ordered Ta$_{0.75}$Nb$_{0.25}$ (Fm-3m, #225)
functional: r²SCAN
calculated density: 14.62 g/cc
signed distance to the hull of all other phases (positive above): 10 meV atom⁻¹
E$_{coh}$ per atom: 7.57 eV/atom
D(E$_{F}$): 1.27 per eV per atom

a-Ge-Se-As (36 at.% Se and 18 at.% As, balance Ge)
functional: r²SCAN+rVV10
remark: a learned potential made the glass
mass density (ρ): 4.780 g/cc
Young's modulus: 34.414 GPa
average coordination number: 3.097
average bond length: 2.460 Å
formation energy per atom: -0.044 eV/atom

CaMgCuH5 (Ama2)
functional: r²SCAN
calculated density: 2.71 g/cc
signed distance to the hull of all other phases (positive above): 34 meV atom⁻¹
E$_{coh}$ per atom: 2.74 eV/atom

V$_{2}$GdO$_{4}$ (Fddd, #70)
functional: r²SCAN+U
calculated density: 6.66 g/cc
signed distance to the hull of all other phases (positive above): 54 meV atom⁻¹

amorphous hafnium lanthanum aluminum oxide (La/(Hf+La+Al) = 0.23, Al/(Hf+La+Al) = 0.21)
functional: r²SCAN+rVV10
remark: a learned potential made the glass
mass density (ρ): 7.61 g/cc

rock-salt BaTe (Fm-3m)
functional: r²SCAN
calculated density: 4.99 g/cc
signed distance to the hull of all other phases (positive above): -312 meV atom⁻¹
E$_{coh}$ per atom: 4.27 eV/atom
expt.: density = 5.13 g/cm³ (298 K), cohesive energy = 707 kJ/mol (heats of formation)

CuRuLa$_{2}$ (P2$_{1}$/m, #11)
functional: r²SCAN
calculated density: 7.61 g/cc

amorphous tantalum germanium titanium oxide (Ge/(Ta+Ge+Ti) = 0.23, Ti/(Ta+Ge+Ti) = 0.11)
functional: r²SCAN+rVV10
remark: a learned potential made the glass
mass density (ρ): 6.545 g/cc
Young's modulus: 83.513 GPa
avg. CN of cations: 5.319
average bond length: 1.908 Å
formation energy per atom: -2.773 eV/atom

CaPd2Al3 (P6/mmm)
functional: r²SCAN
calculated density: 5.16 g/cc
signed distance to the hull of all other phases (positive above): 49 meV atom⁻¹
E$_{coh}$ per atom: 4.27 eV/atom
D(E$_{F}$): 0.51 per eV per atom

Cu2InAlTe4 (I-4)
functional: r²SCAN+rVV10
calculated density: 5.70 g/cc
signed distance to the hull of all other phases (positive above): 2 meV atom⁻¹
E$_{coh}$ per atom: 3.45 eV/atom

In2Hf2(Se2)(P2Se6)Se4 (P-1)
functional: r²SCAN+rVV10
calculated density: 5.84 g/cc
signed distance to the hull of all other phases (positive above): 115 meV atom⁻¹
E$_{coh}$ per atom: 3.88 eV/atom

SrBa$_{3}$Ge$_{2}$Se$_{8}$ (Pm, #6)
functional: r²SCAN
calculated density: 4.888 g/cc
mean nearest-neighbour distance: 2.609 Å
lattice constant a: 7.132 Å
length of lattice vector b: 7.120 Å
lattice parameter c: 9.001 Å
β (conventional cell): 108.4 °